compound, symmetry, system, lab value, method, result
K3(CO3)F, R-3c, -, -, HSE06, theoretical Eg (direct) 5.87 eV; theoretical Eg (with SOC) 5.87 eV
Na2PuSe4Sr, P2/m, -, -, HSE06, theoretical Eg (direct) 1.34 eV
O12PbRb2Te3, R-3m, -, -, HSE06, theoretical Eg (direct) 2.36 eV; theoretical Eg (with SOC) 2.35 eV; theoretical lowest direct energy gap with spin–orbit effects 2.37 eV
Rb4As2S5, Cm, -, -, HSE06, theoretical Eg (direct) 3.13 eV; theoretical Eg (with SOC) 2.99 eV
Fe2NbSb2V, Pm, -, -, HSE06, theoretical Eg (direct) 0.24 eV
AsCsPb, R3m, -, -, HSE06, theoretical Eg (direct) 0.93 eV; theoretical Eg (with SOC) 0.49 eV; theoretical lowest direct energy gap with spin–orbit effects 0.53 eV
Al2Te3, Cc, -, "Al2Te3 (hexagonal, P63mc): band gap = 2.3 eV", HSE06, theoretical Eg (direct) 2.25 eV
Co2N5TaZr2, P-3m1, -, -, r²SCAN, theoretical Eg (direct) 0.48 eV
La2O5Os, I4/m, -, -, HSE06, theoretical Eg (direct) 2.07 eV
SrCaSb, I4/mmm, -, -, HSE06, theoretical Eg (direct) 0.73 eV; theoretical Eg (with SOC) 0.59 eV; theoretical lowest direct energy gap with spin–orbit effects 0.74 eV
PHF2, P212121, -, -, HSE06, theoretical Eg (direct) 4.34 eV; theoretical Eg (with SOC) 4.31 eV
AsSe3Tl3, R3m, based on the r²SCAN-rVV10 crystal structure, band gap = 1.3 eV, G0W0@HSE06, theoretical Eg (direct) 1.43 eV
Br2Cs2I4Pu, C2/m, -, -, HSE06, theoretical Eg (direct) 1.54 eV
BaO12W6, R-3, -, -, HSE06, theoretical Eg (direct) 3.05 eV; theoretical Eg (with SOC) 2.82 eV
C18H20O2, P-1, -, -, HSE06, theoretical Eg (direct) 4.64 eV; theoretical Eg (with SOC) 4.58 eV
HO5PV, C2/c, -, -, HSE06, theoretical Eg (direct) 2.83 eV